DFT results

When VCoY2N4 (No. 14) (no spin) is calculated with r2SCAN, the average volume per atom is 12 Å^3/atom.
We ran r2SCAN+rVV10 on TaSeS (No. 156) and found that its average volume per atom is 21 Å^3/atom.
We ran vdW-DF-cx on Zr5Ge3 (No. 193) and found that its average volume per atom is 19 Å^3/atom.
When KNaCuBr4 (P-1) is calculated with r2SCAN+rVV10, the average volume per atom is 29 Å^3/atom.